First-principles data

Compound & Space group & System & Theory & Remark & Result \\
\hline
Fe$_{4}$Ta$_{4}$Si$_{7}$ (101) & I4/mmm, tetragonal & a half layer of Fe termination above Ta$_{2}$Si$_{2}$ & r2SCAN meta-GGA & - & electron work function 4.15 eV \\
PtFeBiO$_{6}$ & P-31c, trigonal & at a temperature of 300 K & r2SCAN+U & - & ω at 50% κ$_{ph}$ accumulation 62 1/cm; ω at 90% κ$_{ph}$ accumulation 122 1/cm \\
MgCd3S4 & P-43m & Cd on S's site, in the growth that favours it most & r2SCAN+rVV10 with HSE06 band edges & further charges may be stable & defect formation energy at mid-gap 1.95 eV \\
PbI2 on BiOI & - & - & r2SCAN+rVV10 & - & interface binding energy 9.38 meV Å⁻²; van der Waals gap 3.77 Å \\